Calculated properties

Task: estimate the SevenNet-l3i5 (machine-learned potential) result for Mo<sub>6</sub>NiTe<sub>8</sub> (space group R-3).
Answer: conventional cell volume (hexagonal axes) 1048 Å³ and number of atoms in the cell 45

Q: What does PET-OMat-S (machine-learned potential) give for Zr<sub>4</sub>Ta<sub>4</sub>SiGe<sub>3</sub> (space group I4mm)?
A: The conventional cell volume is 448.6 Å³, the number of atoms in the cell is 24 and the volume per atom is 18.69 Å³.

Q: What does r2SCAN give for Hf<sub>5</sub>C<sub>2</sub> (space group R-3m)?
A: The conventional cell volume (hexagonal axes, Z = 9) is 1067 Å³.

Task: estimate the PBE result for GeSi<sub>13</sub> (space group R3m).
Answer: conventional cell volume (hexagonal axes, 42 atoms) 866.8 Å³

Task: estimate the PBEsol result for In2Ge2ScGaSe6 (space group C2).
Answer: conventional cell volume (Z = 2) 552.5 Å³

Q: What does r2SCAN give for MgS2O7 (space group Cmcm)?
A: The conventional cell volume (40 atoms) is 537.6 Å³ and the volume per atom is 13.44 Å³.

Task: estimate the PET-OMAD-S (machine-learned potential) result for CaHg2ZnS4 (space group P3m1).
Answer: conventional cell volume 198.3 Å³ and number of atoms in the cell 8

Task: estimate the r2SCAN result for Co4Ni5 (space group I4/mmm).
Answer: conventional cell volume 190.6 Å³ and number of formula units Z 2

Task: estimate the r2SCAN result for BaCu<sub>2</sub>GeS<sub>3</sub>Se (space group P1).
Answer: conventional cell volume (8 atoms) 184.2 Å³ and volume per atom 23.03 Å³

Q: What does HSE06+D3 give for LiAgV2O4F4 (space group P2/c)?
A: The conventional cell volume is 271.9 Å³, the number of atoms in the cell is 24 and the volume per atom is 11.33 Å³.

Task: estimate the PBE+D3(BJ) result for LiAlSn<sub>2</sub>P<sub>4</sub> (space group I-4).
Answer: conventional cell volume (Z = 2) 361.0 Å³

Q: What does rev-vdW-DF2 give for NbMoSSe<sub>3</sub> (space group P3m1)?
A: The conventional cell volume is 122.9 Å³, the number of formula units Z is 1 and the volume per atom is 20.48 Å³.

Task: estimate the r²SCAN+U result for Ce<sub>5</sub>V<sub>2</sub>O<sub>12</sub> (space group C2/m).
Answer: conventional cell volume 524.4 Å³ and number of formula units Z 2

Task: estimate the r2SCAN result for Nb3Ir2Pt (space group P4/mmm).
Answer: conventional cell volume 95.76 Å³, number of atoms in the cell 6 and volume per atom 15.96 Å³

Task: estimate the PET-OMat-S (machine-learned potential) result for Ta<sub>3</sub>Mo<sub>3</sub>Si<sub>2</sub>C<sub>4</sub> (space group P3m1).
Answer: conventional cell volume (12 atoms) 149.4 Å³

Task: estimate the r²SCAN+rVV10 result for spinel cadmium thiochromite.
Answer: conventional cell volume 1075 Å³, number of formula units Z 8 and volume per atom 19.20 Å³

Task: estimate the r²SCAN+rVV10 result for Cs2PtCl3F (space group #38).
Answer: conventional cell volume 438.5 Å³, number of formula units Z 2 and volume per atom 31.32 Å³

Task: estimate the r2SCAN result for Cs<sub>2</sub>YbFe(CN)<sub>6</sub> (space group Fm-3m).
Answer: conventional cell volume 1268 Å³, number of atoms in the cell 64 and volume per atom 19.82 Å³

Q: What does r2SCAN give for La<sub>4</sub>Nd<sub>2</sub>O<sub>9</sub> (space group C2/m)?
A: The conventional cell volume is 495.9 Å³ and the number of formula units Z is 2.

Q: What does r2SCAN give for Y<sub>2</sub>MgAg<sub>3</sub> (space group P-3m1)?
A: The conventional cell volume (Z = 2) is 265.2 Å³.

Task: estimate the r2SCAN result for Ti<sub>8</sub>N (space group P-3m1).
Answer: conventional cell volume (9 atoms) 142.7 Å³ and volume per atom 15.85 Å³

Task: estimate the PBEsol result for AuAlS<sub>2</sub> (space group I-42d).
Answer: conventional cell volume 326.4 Å³, number of atoms in the cell 16 and volume per atom 20.40 Å³

Task: estimate the r²SCAN+D3(BJ)-ATM result for ScAgSnS<sub>4</sub> (space group Imma).
Answer: conventional cell volume 615.5 Å³, number of atoms in the cell 28 and volume per atom 21.98 Å³

Task: estimate the PBE result for blue gold (AuIn<sub>2</sub>).
Answer: conventional cell volume (12 atoms) 302.1 Å³